DFT results

We ran rVV10 on alpha-SnO [P4/nmm, #129] and found that its volume of the conventional unit cell (4 atoms) is 74.92 Å³.
We ran PBE on Ni3Pt3FeCu [P-4m2, #115] and found that its volume of the conventional unit cell is 104.6 Å³, its number of atoms in the cell is 8 and its volume per atom is 13.07 Å³.
We ran r2SCAN on PtPbSbO6 [P312] and found that its volume of the conventional unit cell (Z = 1) is 120.9 Å³.
When InAl2Sb3 [Imm2] is calculated with PET-OMat-S (machine-learned potential), the volume of the conventional unit cell (Z = 2) is 385.9 Å³ and the volume per atom is 32.16 Å³.
When SnZnY [Imma, #74] is calculated with PET-OMat-S (machine-learned potential), the volume of the conventional unit cell is 272.8 Å³ and the number of atoms in the cell is 12.
We ran RPBE on Mg9ScLu2 [P-3m1, #164] and found that its volume of the conventional unit cell is 296.2 Å³ and its number of formula units Z is 1.
When InF [I4/mmm] is calculated with rVV10, the volume of the conventional unit cell is 188.4 Å³, the number of atoms in the cell is 8 and the volume per atom is 23.55 Å³.
When MoZrSi4 [P2, #3] is calculated with MACE-MPA-0 (machine-learned potential), the volume of the conventional unit cell (Z = 3) is 269.6 Å³.
We ran r2SCAN+rVV10 on MoRbS2 [P-1, #2] and found that its volume of the conventional unit cell is 326.7 Å³, its number of atoms in the cell is 16 and its volume per atom is 20.42 Å³.
When HgAg2SiSe3Te [Cm, #8] is calculated with PET-OMat-S (machine-learned potential), the volume of the conventional unit cell is 449.2 Å³, the number of atoms in the cell is 16 and the volume per atom is 28.07 Å³.
We ran PBEsol on CdZnMg6S8 [P-1, #2] (remark: doubtful: it relaxed to a cell whose proportions differ from the given one's by over 8%) and found that its volume of the conventional unit cell is 280.3 Å³ and its number of formula units Z is 1.
When TiGe [Cmcm] is calculated with BEEF-vdW, the volume of the conventional unit cell (Z = 4) is 130.1 Å³ and the volume per atom is 16.26 Å³.
We ran LDA on AlBiO3 [R-3, #148] and found that its volume of the conventional unit cell (hexagonal axes) is 401.1 Å³ and its number of atoms in the cell is 30.
We ran PBE on Mo7Ti [Im-3m, #229] and found that its volume of the conventional unit cell (Z = 2) is 251.6 Å³ and its volume per atom is 15.72 Å³.
When NiAs-type VP [P63/mmc] is calculated with PBEsol, the volume of the conventional unit cell (Z = 2) is 51.98 Å³.
When CdMg3RbP3 [Pmm2, #25] is calculated with LDA, the volume of the conventional unit cell (8 atoms) is 183.3 Å³.